Simulation summary

compound & symmetry & method & result \\
\hline
Sr$_5$LaIn$_6$ & #65 & r²SCAN & V/N 33 Å^3/atom \\
Zr$_6$AgAl & #139 & r²SCAN & elastic constant C$_{11}$ 121 GPa; elastic constant C$_{12}$ 68.4 GPa; elastic constant C$_{13}$ 98.7 GPa; elastic constant C$_{33}$ 117 GPa; elastic constant C$_{44}$ 66.8 GPa; elastic constant C$_{66}$ 38.7 GPa \\